Calculated properties

TiCo2In in Fm-3m | PBEsol+DMFT | electronic heat capacity coefficient γ: 28.704 mJ/(mol K²)
V2Ni3Rh4 in C2/m | DFT-r2SCAN | energy above hull: 59 meV/atom | cohesive energy: 5.27 eV/atom | states at Fermi level: 1.00 per eV per atom | unenhanced Sommerfeld coefficient: 21.24 mJ/(mol K²) | density: 10.16 g/cm³
TlAg2InSe4 in I-4 | r2SCAN+rVV10 | energy above hull: 31 meV/atom | cohesive energy: 3.12 eV/atom | states at Fermi level: 0.003 per eV per atom | unenhanced Sommerfeld coefficient: 0.056 mJ/(mol K²) | density: 6.27 g/cm³ | formation energy with spin-orbit coupling: -0.351 eV/atom
Y5Ga2Sn2 in Cmce | DFT-r2SCAN | energy above hull: 55 meV/atom | cohesive energy: 4.42 eV/atom | states at Fermi level: 0.49 per eV per atom | unenhanced Sommerfeld coefficient: 10.44 mJ/(mol K²) | density: 5.64 g/cm³ | formation energy with spin-orbit coupling: -0.773 eV/atom
U3Pt3Sn4 in I-43d | DFT-r2SCAN | energy above hull: 16 meV/atom | cohesive energy: 5.32 eV/atom | states at Fermi level: 0.97 per eV per atom | unenhanced Sommerfeld coefficient: 22.9 mJ/(mol K²) | density: 12.51 g/cm³ | formation energy with spin-orbit coupling: -0.679 eV/atom
Y2ScPd2 in P4/mbm | DFT-r2SCAN | energy above hull: 33 meV/atom | cohesive energy: 4.82 eV/atom | states at Fermi level: 0.75 per eV per atom | unenhanced Sommerfeld coefficient: 8.80 mJ/(mol K²) | density: 6.36 g/cm³
La4RuAu in Cmmm | PBEsol+DMFT | electronic heat capacity coefficient γ: 13.548 mJ/(mol K²)
TiIr in P4/mmm | PBEsol+DMFT | electronic heat capacity coefficient γ: 5.708 mJ/(mol K²)
SrRhHgGa2 in P4/mmm | PBEsol+DMFT | electronic heat capacity coefficient γ: 6.470 mJ/(mol K²)
B2 nickel monosilicide (NiSi) in Pm-3m | r2SCAN, harmonic, at constant volume | harmonic heat capacity at 298 K by r2SCAN: 45.2 J/(mol K); vs experiment: NiSi (Pnma): heat capacity = 10.9 cal/(mol K) (293 K)
LuCuO3 in R-3c | PBEsol+DMFT | electronic heat capacity coefficient γ: 4.405 mJ/(mol K²)
Ca2Ni9O13 in C2/m | r2SCAN+U | energy above hull: 53 meV/atom | states at Fermi level: 0.34 per eV per atom | unenhanced Sommerfeld coefficient: 19.2 mJ/(mol K²) | density: 5.79 g/cm³
Ti2Te in P63/mmc | PBEsol+DMFT | electronic heat capacity coefficient γ: 5.742 mJ/(mol K²)
Pt2MnAl in I4/mmm | DFT-r2SCAN | energy above hull: 54 meV/atom | cohesive energy: 5.43 eV/atom | states at Fermi level: 0.26 per eV per atom | unenhanced Sommerfeld coefficient: 2.44 mJ/(mol K²) | density: 13.37 g/cm³ | formation energy with spin-orbit coupling: -0.852 eV/atom
Gd2CoAl4Si2 in I4/mmm, +4.5% [110]/[001] shear strain | PBEsol+DMFT | electronic heat capacity coefficient γ: 5.724 mJ/(mol K²)
Mg2FeRuGe2 in Ibam | DFT-r2SCAN | energy above hull: 45 meV/atom | cohesive energy: 3.94 eV/atom | states at Fermi level: 0.23 per eV per atom | unenhanced Sommerfeld coefficient: 3.18 mJ/(mol K²) | density: 5.82 g/cm³